Calculated properties

NbO6TaZn (P21212)
functional: r²SCAN
vibrational Helmholtz free energy at 50 K: 69 meV atom⁻¹
vibrational Helmholtz free energy at 100 K: 67 meV atom⁻¹
vibrational Helmholtz free energy at 200 K: 59 meV atom⁻¹
vibrational Helmholtz free energy at 298 K: 43 meV atom⁻¹
vibrational Helmholtz free energy at 600 K: -42 meV atom⁻¹
vibrational Helmholtz free energy at 1000 K: -209 meV atom⁻¹

Ir19P12Y5 (P-62m)
functional: r²SCAN
ħω_p: 1.01 eV
Fermi velocity v_F (rms): 1.36 ×10⁵ m/s
ρ·λ: 73.2 ×10⁻¹⁶ Ω m²
lowest plasma frequency ω_p: 0.65 eV
Drude plasma energy (maximum over directions): 1.48 eV
electrical resistivity times electron mean free path (ρ·λ) for transport along the best axis: 35.9 ×10⁻¹⁶ Ω m²

Rb2Pd3P2 (C2)
functional: r2SCAN+rVV10
orbital-resolved DOS at E_F for Pd 4d (eV⁻¹ per Pd atom): 0.32
orbital-resolved DOS at E_F for P 3p (eV⁻¹ per P atom): 0.76

CCoY (P42/mmc)
functional: r2SCAN+SOC
m_L(Co) with spins along the c direction: 0.049 Bohr magnetons
cobalt orbital moment m_orb for S ∥ a: 0.062 Bohr magnetons